Task: estimate the r2SCAN+rVV10 result for In2TeSe2 [I41md] (at 300 K).
Answer: frequency below which heat is carried in 100 nm grains (50%) 26 cm-1 and frequency below which heat is carried in 100 nm grains (90%) 107 cm-1

Q: What does r2SCAN+U give for Na2CuGaF7 [C2/c]?
A: The mean Bader basin volume (Na) is 8.9 Å³, the mean Bader basin volume (Cu) is 8.7 Å³, the mean Bader basin volume (Ga) is 6.5 Å³ and the mean Bader basin volume (F) is 14.5 Å³.